First-principles data

We ran PBEsol+D3(BJ) on Ba2AgAu4Bi3 [P-4m2] and found that its unit cell volume (Z = 1) is 257.8 Å³.